DFT results

When Mg₂Sc₂Cu intermetallic [I4/mmm] is calculated with HSE03, the conventional cell volume (10 atoms) is 209.9 Å³.
When TiW₂ intermetallic [Cmmm] is calculated with DFT (PBE), the cell volume is 193.3 Å³ and the number of formula units Z is 4.
We ran r2SCAN+rVV10 on CsSrAsSe4 [P212121] and found that its conventional cell volume is 917.3 Å³, its number of formula units Z is 4 and its volume per atom is 32.76 Å³.
When FePt₂ intermetallic [I4/mmm] is calculated with DFT (r2SCAN), the conventional cell volume (Z = 2) is 86.28 Å³ and the volume per atom is 14.38 Å³.